Simulation summary

With PBEsol, we obtain for SiO2: α-quartz with 1 O and 3 H added, and 1 Si removed, structure 9367d2 an E − E_start of -11.71 eV.
Calculations on Si: silicon with 2 B and 1 N added, and 2 Si removed, in charge state −1, structure d6d95c with r2SCAN meta-GGA yield an E − E_start of -0.79 eV.
Calculations on In2O3: In2O3 with 1 Al, 1 N and 2 H added, and 1 In removed, in charge state −1, structure c5e08f with PBEsol yield an E − E_start of -4.49 eV.
With PBEsol, we obtain for Al2O3: α-Al2O3 with 1 Ga and 1 O added, and 1 Al removed, structure 574e94 an E − E_start of -0.33 eV.
Calculations on Ge: germanium with 1 O, 2 P and 1 H added, and 2 Ge removed, in charge state +1, structure 46f521 with PBEsol yield an E − E_start of 0.61 eV.
With PBEsol, we obtain for AlN: AlN with 1 Ge, 1 O and 1 H added, and 1 Al and 2 N removed, structure ae5b60 an E − E_start of -0.95 eV.
With PBEsol, we obtain for HfO2: monoclinic HfO2 with 3 C and 1 Ti added, and 1 Hf and 1 O removed, in charge state +2, structure 33a6e0 an E − E_start of -2.00 eV.
With PBEsol, we obtain for Ru: the Ru(0001) surface with 4 N added, structure b5dd9d an E − E_start of -1.30 eV.
Calculations on GaAs: GaAs with 3 As removed, in charge state −1, structure c16559 with r2SCAN meta-GGA yield an E − E_start of -0.47 eV.
With r2SCAN meta-GGA, we obtain for MgO: MgO with 2 B and 1 H added, and 2 Mg removed, in charge state +1, structure 1b59aa an E − E_start of -2.84 eV.